{"formula": "MgZr2Zn6", "sg": "P6/mmm, #191", "xc": "r²SCAN", "total magnetic moment per formula unit [μB]": 0.00}
{"formula": "CaCd2ZnS4", "sg": "Pc, #7", "xc": "r²SCAN", "total magnetic moment per formula unit [μB]": 0.00}
{"formula": "Mn6Cd2CN", "sg": "P4/mmm, #123", "xc": "GGA-PBE", "remark": "another spin order may be lower", "total magnetic moment per formula unit [μB]": 18.17}
{"formula": "PuAu5", "sg": "P6/mmm, #191", "xc": "LDA", "remark": "another spin order may be lower", "total magnetic moment per formula unit [μB]": 5.71}